{"compound": "W2Mo4NbCrC8", "space_group": "Cm", "method": "PBEsol", "unit-cell volume [Å³]": 323.7, "number of atoms in the cell": 32}
{"compound": "Cs2ZrO3", "space_group": "Cmcm", "method": "PBE0", "conventional cell volume (Z = 4) [Å³]": 523.4}
{"compound": "RbLaS2", "space_group": "R-3m", "method": "r²SCAN+rVV10", "unit cell volume (hexagonal axes, Z = 3) [Å³]": 364.2}
{"compound": "CuHg2AlSeS3", "space_group": "Cm", "method": "r2SCAN", "volume of the unit cell [Å³]": 363.3, "number of formula units Z": 2}
{"compound": "TaSiGe", "space_group": "Fmm2", "method": "PET-OMat-S (machine-learned potential)", "volume of the unit cell (12 atoms) [Å³]": 187.2, "volume per atom [Å³]": 15.60}
{"compound": "Sr2NiCuAs2", "space_group": "P-6m2", "method": "r2SCAN", "volume of the conventional unit cell (Z = 1) [Å³]": 131.5}
{"compound": "CrFeB4", "space_group": "P6/mmm", "method": "r2SCAN", "remark": "doubtful: it relaxed to a cell whose proportions differ from the given one's by over 8%", "unit cell volume [Å³]": 95.72, "number of atoms in the cell": 12}
{"compound": "gallium antimonide", "method": "LAK", "unit-cell volume [Å³]": 245.7, "number of atoms in the cell": 8}
{"compound": "NaHf2Cl6", "space_group": "P-31m", "method": "SevenNet-0 (machine-learned potential)", "unit cell volume (9 atoms) [Å³]": 221.5, "volume per atom [Å³]": 24.61}
{"compound": "Al3InGaAs5", "space_group": "Pm", "method": "PBEsol", "unit cell volume [Å³]": 476.7, "number of atoms in the cell": 20}
{"compound": "Pd4Ag3Zn", "space_group": "P4/mmm", "method": "r2SCAN", "cell volume [Å³]": 124.3, "number of atoms in the cell": 8}
{"compound": "SbNO", "space_group": "Cc", "method": "r2SCAN", "unit cell volume (Z = 4) [Å³]": 242.9}
{"compound": "AgInZrTe4", "space_group": "Cm", "method": "r²SCAN+rVV10", "volume of the unit cell [Å³]": 4990, "number of atoms in the cell": 154, "volume per atom [Å³]": 32.40}
{"compound": "SrPt3Zn2", "space_group": "P6/mmm", "method": "r2SCAN", "unit cell volume [Å³]": 108.7, "number of atoms in the cell": 6}
{"compound": "half-Heusler ZrPtSn", "method": "r2SCAN", "volume of the unit cell [Å³]": 259.4, "number of atoms in the cell": 12, "volume per atom [Å³]": 21.62}
{"compound": "NiPt5GeSi5", "space_group": "Pm", "method": "MACE-MPA-0 (machine-learned potential)", "conventional cell volume (Z = 1) [Å³]": 171.9, "volume per atom [Å³]": 14.33}